K3VBr6 (R-3c), at 300 K; r2SCAN+U+rVV10; force from third-order IFCs as % of that from second-order IFCs at classical thermal displacements: 25; four-phonon scattering as a percentage of all scattering of heat-carrying phonons: 12; percent of lattice heat conduction due to interband phonon tunneling: 29
BaMg$_{2}$Al$_{2}$N$_{4}$ (Cm, no. 8), calculated at 300 K; r2SCAN; force from third-order IFCs as % of that from second-order IFCs at classical thermal displacements: 14; four-phonon scattering as a percentage of all scattering of heat-carrying phonons: 4; percent of lattice heat conduction due to interband phonon tunneling: 2
KSn$_{4}$(PO$_{4}$)$_{3}$ (R3c, no. 161), calculated at 300 K; r2SCAN; force from third-order IFCs as % of that from second-order IFCs at classical thermal displacements: 14
MgCo$_{2}$SbO$_{6}$ (R3, no. 146), calculated at 600 K; r2SCAN+U; force from third-order IFCs as % of that from second-order IFCs at classical thermal displacements: 19; four-phonon scattering as a percentage of all scattering of heat-carrying phonons: 8; percent of lattice heat conduction due to interband phonon tunneling: 6
BaAgAuGeSe4 (C2), at 300 K; r2SCAN+rVV10; force from third-order IFCs as % of that from second-order IFCs at classical thermal displacements: 22; four-phonon scattering as a percentage of all scattering of heat-carrying phonons: 25; percent of lattice heat conduction due to interband phonon tunneling: 17
MgV$_{2}$O$_{2}$F$_{6}$ (P1, no. 1), calculated at 600 K; r2SCAN+U; force from third-order IFCs as % of that from second-order IFCs at classical thermal displacements: 26; four-phonon scattering as a percentage of all scattering of heat-carrying phonons: 22; percent of lattice heat conduction due to interband phonon tunneling: 32
ordered InAs$_{0.5}$P$_{0.5}$ (I$\bar{4}$2d, no. 122), calculated at 300 K; r2SCAN+rVV10; force from third-order IFCs as % of that from second-order IFCs at classical thermal displacements: 18; four-phonon scattering as a percentage of all scattering of heat-carrying phonons: 35; percent of lattice heat conduction due to interband phonon tunneling: 1
La$_{3}$ONS$_{2}$ (C2/m, no. 12), calculated at 600 K; r2SCAN; force from third-order IFCs as % of that from second-order IFCs at classical thermal displacements: 21; four-phonon scattering as a percentage of all scattering of heat-carrying phonons: 11; percent of lattice heat conduction due to interband phonon tunneling: 11
SrMg$_{14}$FeO$_{16}$ (Pmmm, no. 47), calculated at 300 K; r2SCAN+U; force from third-order IFCs as % of that from second-order IFCs at classical thermal displacements: 12; four-phonon scattering as a percentage of all scattering of heat-carrying phonons: 20
Sr3PbF8 (I4/mmm), at 300 K; r2SCAN; force from third-order IFCs as % of that from second-order IFCs at classical thermal displacements: 23; four-phonon scattering as a percentage of all scattering of heat-carrying phonons: 9; percent of lattice heat conduction due to interband phonon tunneling: 13